Computed values

1. L12 Fe3Ge, Fe hopping between interstitial positions, path: the easiest: r2SCAN on a learned potential's paths E_mig 0.40 eV
2. GeO2, Y migration by the vacancy mechanism, rutile, on Ge's site, paired with a vacancy of Ge, charge -5: HSE06 (remark: The guest and the vacancy have formal charges of one sign, so they may repel, and be kept together only by the definition; this method missed its lab check) (1 1 0) in-plane migration barrier 2.64 eV
3. Ir2S3 in Pbcn, Ir migration by the vacancy mechanism, charge: 3, path: the easiest: r2SCAN on a learned potential's paths E_mig 3.24 eV
4. SrTiO3, Ti migration by the vacancy mechanism, tetragonal, charge -4: RPA+ on HSE06's orbitals (remark: The elastic band doubled back on itself, so its highest point may not be the hop's lowest saddle; not checked against measurements) hopping barrier ΔEm for the second-shortest site-to-site jump (3.91 Å) 5.38 eV
5. zincblende BAs, Ti hopping between interstitial positions, q = 0, unpaired electrons: 2: r2SCAN (remark: this method missed its lab check) migration energy for three-dimensional diffusion 2.93 eV
6. 2H delafossite AgCoO2, V_Ag migration, ion charge: 1, path: the easiest: r2SCAN+U on a learned potential's paths E_mig 0.62 eV
7. ZnTe, V_Zn migration, ion charge: 2, path: the easiest: r2SCAN+rVV10 on a learned potential's paths E_mig 1.31 eV
8. anatase TiO2, Cu hopping between interstitial positions, q = +1: RPA+ on r2SCAN's orbitals (remark: this method missed its lab check) migration energy for three-dimensional diffusion 0.61 eV